| Compound | Symmetry | System | Method | Remark | Result |
|---|---|---|---|---|---|
| Zn$_{2}$PdO$_{4}$ | Imma | - | DFT-r2SCAN | - | electrons per atom (filled shells, Zn 3d) 9.9; band centre from the valence band top (filled shells, Zn 3d) -5.18 eV; electrons per atom (filled shells, Pd 4d) 7.9; band centre from the valence band top (filled shells, Pd 4d) -4.62 eV; electrons per atom (filled shells, O 2p) 5.1; band centre from the valence band top (filled shells, O 2p) -4.01 eV |
| Nb(110)/BaSi$_{2}$O$_{5}$(100) | - | - | r2SCAN+rVV10 with HSE06 band edges | this method failed a lab check: a barrier's change between two metals on one substrate | electron barrier 1.29 eV; hole barrier 5.39 eV |
| YPt2In5 | Immm | - | DFT-r2SCAN | - | resistivity times mean free path along worst axis 21.2 ×10⁻¹⁶ Ω m² |
| AlB2-type TiB$_{2}$ | P6/mmm | - | DFT-r2SCAN | - | states at the Fermi level 0.12 per eV per atom |
| Sb$_{2}$Se$_{3}$(100)/LaScO$_{3}$(001) interface | - | - | r2SCAN+rVV10 with HSE06 band edges | - | valence offset (film less substrate) 1.64 eV; conduction offset (film less substrate) -2.85 eV |
| Fe$_{2}$O$_{2}$(TeO$_{3}$) | P2$_{1}$/c | neutral Fe vacancy | r2SCAN+U | - | change of the net moment by a vacancy 4 μB |
| In2Ga2SSe3 | Pm | - | GW (G0W0 from r2SCAN) | - | calculated widest gap near the Fermi level 1.734 eV; calculated gap between filled and empty levels 1.734 eV |
| HgCd3Se2Te2 | R3m | -3% biaxial strain in the (10-10) plane | DFT-PBEsol | - | energy relative to the unstrained cell 11.43 meV/atom; mean in-plane stress, positive in tension -1.922 GPa |